Simulation summary

r2SCAN+D3(BJ) run on orthorhombic CuTe, biaxially strained by +3% in the (001) plane finished: maximum first-shell bond length around tellurium = 2.664 Å, strain perpendicular to the (001) plane = -3.245 %